Simulation summary

Q: What does r²SCAN give for CuZrGeSb (#129)?
A: The absorptive part ε2 of the interband dielectric function averaged from 800 to 2500 nm is 31.

Task: estimate the LDA result for C22H16N2 (#14) (at 2 gigapascals).
Answer: calculated Eg^dir 1.984 eV

Task: estimate the r²SCAN result for cobalt molybdenum nitride (Co3MoN4) (#215) (species: N2, start: crystal) (remark: the crystal is unstable).
Answer: reaction energy for N2 evolution -0.65 eV per molecule

Task: estimate the r²SCAN result for cesium tetratellurite (Cs2Te4O9) (#122).
Answer: ab-plane hole mass 3.2 m_e and hole mass parallel to the c-axis 12 m_e